First-principles data

With PBEsol, we obtain for diamond-cubic Ge a volume of the conventional unit cell of 182.7 Å³ and a number of atoms in the cell of 8.
With r2SCAN, we obtain for WMoO6 (space group #156) a cell volume of 366.5 Å³ and a number of formula units Z of 3.
With r2SCAN, we obtain for Ca3CdO4 (space group #221) a volume of the unit cell (8 atoms) of 108.4 Å³ and a volume per atom of 13.55 Å³.
Calculations on Co4Be3P (space group #229) with r2SCAN yield a cell volume (16 atoms) of 139.8 Å³.
Calculations on Cu5SnSi (space group #123) with PET-OMat-S (machine-learned potential) yield a unit cell volume of 100.0 Å³, a number of formula units Z of 1 and a volume per atom of 14.29 Å³.
Calculations on Li2Pd3TeO8 (space group #166) with r2SCAN+rVV10 yield a unit cell volume (hexagonal axes) of 495.0 Å³, a number of atoms in the cell of 42 and a volume per atom of 11.78 Å³.
With r2SCAN, we obtain for Ga3AsN2 (space group #36) a volume of the unit cell (Z = 4) of 344.9 Å³ and a volume per atom of 14.37 Å³.
With PBE, we obtain for CsInCl3 (space group #87) (remark: it relaxed far from the starting structure) a volume of the conventional unit cell (Z = 20) of 3449 Å³ and a volume per atom of 34.49 Å³.
With r2SCAN, we obtain for Y5SiS5 (space group C2/m) a unit cell volume (22 atoms) of 526.7 Å³.
With PBE, we obtain for Hf2Ru3Sb2 (space group #160) a conventional cell volume (hexagonal axes, Z = 3) of 387.4 Å³.
Calculations on CdHgS2 (space group #160) with PET-OMAD-S (machine-learned potential) yield a cell volume V (hexagonal axes) of 300.2 Å³, a number of formula units Z of 3 and a volume per atom of 25.02 Å³.
With PBEsol, we obtain for InGaAl4P6 (space group Cm) a conventional cell volume of 507.3 Å³, a number of atoms in the cell of 24 and a volume per atom of 21.14 Å³.
With LDA, we obtain for CoAl2O4 (space group #227) a volume of the unit cell (Z = 8) of 513.8 Å³.
Calculations on γ-P3N5 with PBEsol yield a unit cell volume of 149.6 Å³ and a number of formula units Z of 2.
With r2SCAN+rVV10, we obtain for KCrTeSe (space group F-43m) a unit cell volume of 1636 Å³ and a number of atoms in the cell of 64.
With LDA, we obtain for CaAgGe (space group P63/mmc) a cell volume of 120.7 Å³ and a number of atoms in the cell of 6.
With HSEsol, we obtain for LaBS3 (space group #33) a cell volume (Z = 4) of 408.6 Å³.
Calculations on ordered Al0.5Ga0.5 (space group #166) with PBEsol yield a conventional cell volume (hexagonal axes) of 100.4 Å³, a number of atoms in the cell of 6 and a volume per atom of 16.73 Å³.
With r2SCAN, we obtain for Cd4Al2AsPN8 (space group #6) a unit cell volume of 199.6 Å³ and a number of formula units Z of 1.
With r2SCANh, we obtain for Ag8Cu8Al15SbS32 (space group #81) a unit cell volume (Z = 1) of 1280 Å³.
With PBEsol, we obtain for HfNiSi4 (space group #166) a volume of the conventional unit cell (hexagonal axes) of 274.0 Å³ and a number of formula units Z of 3.
With MACE-MPA-0 (machine-learned potential), we obtain for CoAg (space group #59) a conventional cell volume (Z = 2) of 58.62 Å³.
Calculations on MgZn2Se3 (space group #36) with r2SCAN yield a unit cell volume (24 atoms) of 574.1 Å³.
Calculations on Ag2FBr (space group #38) with PBEsol yield a unit cell volume (8 atoms) of 150.2 Å³.